r²SCAN predicts that orthorhombic Zr$_{3}$AuO in Cmcm has a hull distance of 0.0 meV atom⁻¹, a cohesive energy of 6.12 eV/atom, an electronic DOS g(E$_{F}$) of 0.65 per eV per atom, a bare electronic specific heat coefficient γ of 7.60 mJ/(mol K²), a crystallographic density D$_{x}$ of 9.24 g cm⁻³ and a spin-orbit-corrected formation energy per atom of -1.475 eV/atom.

r²SCAN predicts that Ba3Pd3Ga in C2/m has a hull distance of 20 meV atom⁻¹, a cohesive energy of 3.65 eV/atom, an electronic DOS g(E$_{F}$) of 0.42 per eV per atom, a bare electronic specific heat coefficient γ of 6.93 mJ/(mol K²) and a crystallographic density D$_{x}$ of 6.46 g cm⁻³.

r²SCAN predicts that tetragonal Hf$_{2}$Pt$_{9}$Au in P4/mmm has a hull distance of 11 meV atom⁻¹, a cohesive energy of 6.38 eV/atom, an electronic DOS g(E$_{F}$) of 0.64 per eV per atom, a bare electronic specific heat coefficient γ of 18.1 mJ/(mol K²), a crystallographic density D$_{x}$ of 19.96 g cm⁻³ and a spin-orbit-corrected formation energy per atom of -0.754 eV/atom.

r²SCAN gives Y2Ir5ZnB2 in P4/mbm a hull distance of 32 meV atom⁻¹, a cohesive energy of 6.50 eV/atom, an electronic DOS g(E$_{F}$) of 0.35 per eV per atom, a bare electronic specific heat coefficient γ of 8.2 mJ/(mol K²), a crystallographic density D$_{x}$ of 14.25 g cm⁻³ and a spin-orbit-corrected formation energy per atom of -0.708 eV/atom.